Na2Si4O9 (sodium tetrasilicate) [P-42_1m] was studied in r²SCAN+rVV10, where its atomic volume equals 13.8 Å^3/atom.

Within HSE06, AgPdSn2F11 [C2/m] is found to have an optical dielectric constant of 2.40, a refractive index (RI) of 1.55, a birefringence δ of 0.021, a R (below Eg) of 0.046 and an electronic contribution to the polarizability of 17.1 Å³ per formula unit.

Within r²SCAN+U, Ba4Bi3FeO12 [Im-3m] is found to have a site-projected magnetic moment of Fe of 3.91 Bohr magnetons.

Sc2CoSi2 [Pbam] was studied in r2SCAN, where its average partial charge on scandium by Bader partitioning equals 1.47 e, its average partial charge on cobalt by Bader partitioning equals -0.88 e and its average partial charge on silicon by Bader partitioning equals -1.03 e.

Within r2SCAN, Y2Pd2Pt4Si [I4/mmm] is found to have a density of states at the Fermi energy including spin-orbit interaction of 0.45 per eV per atom.

Sr3Al2Ge2 [Immm] was studied in r2SCAN, where its density ρ equals 3.87 g cm⁻³, its formation energy with respect to competing phases equals -55 meV/atom, its cohesive energy (E_coh) equals 3.51 eV per atom and its DOS(EF) equals 0.27 per eV per atom.

Y8RuSi7O28 [Cm] was studied in r²SCAN0, where its density ρ equals 4.23 g cm⁻³.

C6H6BrFeNO3S2 [P2_1/c] was studied in r²SCAN+rVV10, where its shortest H–C bond length equals 1.09 Å, its shortest C–O bond length equals 1.14 Å, its shortest N–C bond length equals 1.32 Å, its shortest C–S bond length equals 1.71 Å, its shortest Fe–C bond length equals 1.76 Å and its shortest Fe–Br bond length equals 2.49 Å.

Aluminum at the tin position in SrSnS3 [Pnma] (in the growth that favours it most) was studied in r²SCAN with HSE06 band edges, where its formation energy in the +1 charge state with the Fermi level at the valence band maximum equals 1.18 eV, its formation energy in the 0 charge state with the Fermi level at the valence band maximum equals 1.37 eV and its formation energy in the -1 charge state with the Fermi level at the valence band maximum equals 1.82 eV.

Within r2SCAN, Fe2PtPdNi4 [Pmm2] is found to have a calculated band gap of 0.00 eV.

The (01-1) surface of C10H18Cu2N4O10 [P-1] (ending in H (out of H2O2) over O (out of NHO), H, half a plane of H, H, N, NH (out of NHO), Cu, HO2 (out of H2O2) and H) was studied in r²SCAN+rVV10, where its mean of the two principal surface stresses (tension positive) equals -0.1 N/m.

Within r2SCAN, EuScSi2O7 [C2] is found to have a b-axis hole effective mass of 3.7 m0, an effective mass of holes at an angle of 10° to [101] of 4.1 m0 and an effective mass of holes at an angle of 12° to [10−1] of 19 m0.

Within r²SCAN+rVV10, the (001) Cu2CdSnTe3Se surface [Cm] (terminated by half a layer of Cu over 2 Te, from the bulk band edges) is found to have a surface IP of 4.56 eV.

Within r2SCAN, Y5Rh2Pt2 [Cmce] is found to have an average partial charge on yttrium by Bader partitioning of 1.63 e, an average partial charge on rhodium by Bader partitioning of -1.94 e and an average partial charge on platinum by Bader partitioning of -2.14 e.

BaCa2Bi2 [P-3m1] was studied in PBEsol+D3(BJ), where its bulk modulus B equals 32 GPa.

the (110) Al12Si surface [Im-3] (terminated by half a layer of Si over Al) was studied in r2SCAN, where its perpendicular relaxation of the outermost silicon atoms away from the slab's central plane equals -0.27 Å.